Calculated properties

Within PBEsol, Lu2GeSe (R-3m) (on the lattice of Lu2SiSe) is found to have a stiffness matrix element C13 of 55.01 GPa, a stiffness matrix element C33 of 132.1 GPa, a stiffness matrix element C44 of 71.09 GPa, a VRH Poisson's ratio of 0.248, a polycrystalline longitudinal sound velocity of 3.889 km/s and an isotropic aggregate VS of 2.252 km/s.
Rb2NaRhBr6 (P-3m1) was studied in PBEsol, where its stiffness matrix element C13 equals 2.07 GPa, its stiffness matrix element C33 equals 16.54 GPa, its stiffness matrix element C44 equals 2.93 GPa, its VRH Poisson's ratio equals 0.254, its polycrystalline longitudinal sound velocity equals 2.041 km/s and its isotropic aggregate VS equals 1.172 km/s.
Sr₃VPO₈ (R3m) was studied in PBEsol, where its stiffness matrix element C13 equals 62.84 GPa, its stiffness matrix element C33 equals 203.8 GPa, its stiffness matrix element C44 equals 35.82 GPa, its VRH Poisson's ratio equals 0.316, its polycrystalline longitudinal sound velocity equals 5.597 km/s and its isotropic aggregate VS equals 2.903 km/s.
Within HISS, CdHfN₂ (P3m1) is found to have a stiffness matrix element C13 of 99.64 GPa, a stiffness matrix element C33 of 388.8 GPa, a stiffness matrix element C44 of 35.29 GPa, a VRH Poisson's ratio of 0.328, a polycrystalline longitudinal sound velocity of 5.473 km/s and an isotropic aggregate VS of 2.768 km/s.
Within r2SCAN, CrFe₅Al₂ (I4/mmm) (remark: doubtful: it relaxed to a cell whose proportions differ from the given one's by over 8%) is found to have a stiffness matrix element C13 of 102.9 GPa, a stiffness matrix element C33 of 250.8 GPa, a stiffness matrix element C44 of 103.3 GPa, a largest atomic spin magnetic moment of 2.737 μB, a μ_orb of the most magnetic element of 0.051 μB and a VRH Poisson's ratio of 0.315.
Sc₂ZrPd (P4/mmm) was studied in vdW-DF-cx, where its stiffness matrix element C13 equals 72.43 GPa, its stiffness matrix element C33 equals 119.0 GPa, its stiffness matrix element C44 equals 59.10 GPa, its VRH Poisson's ratio equals 0.293, its polycrystalline longitudinal sound velocity equals 5.118 km/s and its isotropic aggregate VS equals 2.770 km/s.
Ag₂TeI₆ (R-3) was studied in rVV10, where its stiffness matrix element C13 equals 15.11 GPa, its stiffness matrix element C33 equals 27.73 GPa, its stiffness matrix element C44 equals 7.74 GPa and its VRH Poisson's ratio equals 0.332.
Within PBEsol, CsLiMgS₂ (I-4m2) is found to have a stiffness matrix element C13 of 15.67 GPa, a stiffness matrix element C33 of 41.32 GPa, a stiffness matrix element C44 of 13.33 GPa, a VRH Poisson's ratio of 0.236, a polycrystalline longitudinal sound velocity of 4.059 km/s and an isotropic aggregate VS of 2.386 km/s.
Within GAM, Zn₄STe₃ (P3m1) is found to have a stiffness matrix element C13 of 18.97 GPa, a stiffness matrix element C33 of 83.97 GPa, a stiffness matrix element C44 of 18.75 GPa, a VRH Poisson's ratio of 0.275, a polycrystalline longitudinal sound velocity of 3.680 km/s and an isotropic aggregate VS of 2.051 km/s.